First-principles data

Pb2CoTeO6 [R-3] by r2SCAN+U → magnetization M 0.00 μB/atom
KTlO2 [R-3m], holes by HSE06+SOC → thermopower at 600 K for a doping level of 1e+18 cm⁻³ 849 μV K⁻¹, thermopower at 600 K for a doping level of 1e+19 cm⁻³ 651 μV K⁻¹, thermopower at 600 K for a doping level of 1e+20 cm⁻³ 453 μV K⁻¹, thermopower at 600 K for a doping level of 1e+21 cm⁻³ 259 μV K⁻¹